Calculated properties

r2SCAN+rVV10 predicts that Si19Te81 glass (remark: a learned potential made the glass) has a S_vib(300 K) of 5.54 k_B per atom and a zero-point vibrational energy (ZPVE) of 24.4 meV/atom.
r2SCAN+rVV10 predicts that (Ta2O5)0.491(Ga2O3)0.263(HfO2)0.246 glass (remark: a learned potential made the glass) has a S_vib(300 K) of 2.43 k_B per atom and a zero-point vibrational energy (ZPVE) of 71.4 meV/atom.
r2SCAN+rVV10 gives (SnO2)0.679(In2O3)0.131(ZnO)0.131(Ga2O3)0.06 glass (remark: a learned potential made the glass) a S_vib(300 K) of 2.45 k_B per atom and a zero-point vibrational energy (ZPVE) of 66.3 meV/atom.
r2SCAN+rVV10 gives amorphous silicon sodium zirconium titanium oxide (Si0.53Na0.26Zr0.12Ti0.09O1.61) (remark: a learned potential made the glass) a S_vib(300 K) of 2.09 k_B per atom and a zero-point vibrational energy (ZPVE) of 87.4 meV/atom.